Within r2SCAN, ZrPaN₃ in C2/m is found to have a protactinium 6d occupation number per atom of 1.8, a VBM-referenced center of mass of the occupied Pa 6d partial DOS of -3.44 eV, a protactinium 5f occupation number per atom of 1.6, a VBM-referenced center of mass of the occupied Pa 5f partial DOS of -1.80 eV, a zirconium 4d occupation number per atom of 2.0 and a VBM-referenced center of mass of the occupied Zr 4d partial DOS of -3.03 eV.

Within r2SCAN+rVV10, Sr2GeBr6 in P21/c is found to have a germanium 4s occupation number per atom of 2.0, a VBM-referenced center of mass of the occupied Ge 4s partial DOS of -5.96 eV, a germanium 4p occupation number per atom of 1.7, a bromine 4p occupation number per atom of 5.6 and a VBM-referenced center of mass of the occupied Br 4p partial DOS of -2.26 eV.

Zr₂CrNaF₁₁ in C2/m was studied in r2SCAN+U, where its chromium 3d occupation number per atom equals 4.2, its VBM-referenced center of mass of the occupied Cr 3d partial DOS equals -1.81 eV, its zirconium 4d occupation number per atom equals 1.5, its VBM-referenced center of mass of the occupied Zr 4d partial DOS equals -7.65 eV, its fluorine 2p occupation number per atom equals 5.6 and its VBM-referenced center of mass of the occupied F 2p partial DOS equals -6.52 eV.

FeYBa₂O₆ in Fm3̄m was studied in r2SCAN+U, where its oxygen 2p occupation number per atom equals 5.1 and its VBM-referenced center of mass of the occupied O 2p partial DOS equals -1.90 eV.

Within r2SCAN, ordered Mg₂Sn₀.₅Si₀.₅ in R3̄m is found to have a tin 5s occupation number per atom of 1.7, a VBM-referenced center of mass of the occupied Sn 5s partial DOS of -7.82 eV, a tin 5p occupation number per atom of 4.7, a VBM-referenced center of mass of the occupied Sn 5p partial DOS of -2.36 eV, a silicon 3p occupation number per atom of 4.6 and a VBM-referenced center of mass of the occupied Si 3p partial DOS of -2.65 eV.

Within r2SCAN, Pb₄AuRb₃ in Pmmn is found to have a lead 6p occupation number per atom of 2.8 and a VBM-referenced center of mass of the occupied Pb 6p partial DOS of -1.48 eV.

Within r2SCAN, Bi₂NdO₄Br in P4/mmm is found to have an oxygen 2p occupation number per atom of 5.0, a VBM-referenced center of mass of the occupied O 2p partial DOS of -2.16 eV, a bromine 4p occupation number per atom of 5.6 and a VBM-referenced center of mass of the occupied Br 4p partial DOS of -1.53 eV.

AgMgY₂ in Fm3̄m was studied in r2SCAN, where its yttrium 4d occupation number per atom equals 2.3, its occupied Y 4d band centre relative to E_F equals -1.45 eV, its silver 4d occupation number per atom equals 9.7 and its occupied Ag 4d band centre relative to E_F equals -4.92 eV.